DFT results

- C18H20N2S2 [P-1]: r2SCAN+rVV10 energy above hull 183 meV/atom, cohesive energy 4.80 eV/atom, density 1.41 g/cm³
- C13H9NO2 [P21]: r2SCAN+rVV10 energy above hull 237 meV/atom, cohesive energy 5.38 eV/atom, density 1.50 g/cm³
- BeCdSi2P4 [I-4]: r2SCAN energy above hull 48 meV/atom, cohesive energy 3.79 eV/atom, density 3.31 g/cm³
- thulium actinium neptunium oxide (TmAcNpO6) [P-31c]: r2SCAN (remark: 4f levels left out) energy above hull 0.0 meV/atom, density 8.22 g/cm³, net moment without 4f moments 1 μB per formula unit
- lithium indium protactinium bromide (Li2InPaBr8) [P2/m]: r2SCAN+rVV10 energy above hull 100 meV/atom, cohesive energy 3.47 eV/atom, density 4.24 g/cm³, formation energy with spin-orbit coupling -1.424 eV/atom
- Ce2I3Cl3 [P-6]: r2SCAN+U energy above hull 29 meV/atom, density 4.95 g/cm³
- C16H18ClNO2 [P2_1]: r2SCAN+rVV10 energy above hull 165 meV/atom, cohesive energy 4.86 eV/atom, density 1.38 g/cm³
- sodalite-type Li4Al3Si3O12Cl: r2SCAN energy above hull 5 meV/atom, cohesive energy 5.84 eV/atom, density 2.33 g/cm³
- rubidium calcium copper fluoride (Rb2CaCuF6) [P4/mmm]: r2SCAN+U energy above hull 21 meV/atom, density 4.15 g/cm³
- PbSnAt4 [P2/m]: r2SCAN+rVV10 energy above hull 0.0 meV/atom, density 7.40 g/cm³, formation energy with spin-orbit coupling -0.352 eV/atom
- TbErO2(O2) [Cm]: r2SCAN (remark: 4f levels left out) energy above hull 5 meV/atom, density 8.51 g/cm³
- VOBr2 [Immm]: r2SCAN+U+rVV10 energy above hull 26 meV/atom, density 4.51 g/cm³